* AlTeI [C2/m]: r2SCAN+rVV10 energy above the convex hull 0.0 meV/atom, cohesive energy Ec 3.21 eV per atom, density 4.33 g cm⁻³, spin-orbit-corrected formation energy per atom -0.629 eV per atom
* intermetallic V2Cr2Al [R-3m]: r²SCAN magnetic moment per atom 0.00 μB per atom
* C8H12Cl6N4O2Re [P2_1/c]: r2SCAN+rVV10 absolute value of the spin moment μS at the Re site (SOC included) 1.77 μB, net μ_spin (SOC) 2.94 μB per formula unit
* CH3OSCl [P2_1/c]: r2SCAN+rVV10 distance between the nearest carbon and hydrogen atoms 1.09 Å, distance between the nearest oxygen and sulfur atoms 1.47 Å, distance between the nearest sulfur and chlorine atoms 2.16 Å
* Au6InSb [P4/mmm]: r²SCAN V/N 19.0 Å^3/atom
* copper vanadium sulfide (Cu2VS4) [P-42m], two-dimensional (2D) nanosheet, 2-layer-thick film: LDA energy of cleavage 0.27 J/m2
* rhombohedral CsGeCl3 [R3m]: HSE ε_inf 3.74, refractive index n 1.93, optical birefringence 0.043, optical reflectivity at photon energies below Eg 0.101, optical polarizability 17.5 Å³ per formula unit
* orthorhombic SiAs2 [Pbam]: r2SCAN+rVV10 and r2SCAN electron Fröhlich parameter αe 0.070, electron polaron binding energy 2.6 meV, Fröhlich coupling constant α for holes 0.070, hole-polaron binding energy Eb 2.7 meV, polaron-renormalized hole effective mass 0.44 m_0, mean longitudinal optical phonon energy 38 meV
* SrYZn [I4/mmm]: r2SCAN+SOC electronic DOS in a window of about ±0.2 eV centered on the Fermi energy 1.375 states/eV per atom
* In2PAs [Pmc2_1], (0 1 0) face, thickness t = 21.9 Å: r²SCAN E_surf 0.52 J/m2
* YSeF [P4/nmm]: r²SCAN energy above the convex hull 26 meV/atom, cohesive energy Ec 5.70 eV per atom, density 5.84 g cm⁻³
* intermetallic La3MgIn2 [P-3m1]: r²SCAN Tc (μ* = 0.10) 0.59 K, Tc (μ* = 0.16) 0.14 K